Calculated properties

SCAN gives cubic TiAgCuAl intermetallic in F-43m, cubic a cell volume (Z = 4) of 235.8 Å³.
r2SCAN meta-GGA predicts that Pd3Bi2Te2 in C2/m has a volume of the unit cell of 674.8 Å³ and a number of atoms in the cell of 28.
HSE06 hybrid DFT gives orthorhombic La2LiMgRh2Si4 in C222, orthorhombic a unit cell volume (20 atoms) of 363.8 Å³.
HSE06 hybrid DFT gives monoclinic Y4CoIrPd intermetallic in P2/m, monoclinic a conventional cell volume (Z = 2) of 311.3 Å³ and a volume per atom of 22.23 Å³.